DFT results

BeCdSn2Sb2As2 (Fmm2); DFT (LDA) (remark: doubtful: it includes the strain energy of another functional's geometry); energy of mixing ΔE_mix (reference states: BeCdSn2As4 and BeCdSn2Sb4, both in space group I-42m) 22.33 meV atom⁻¹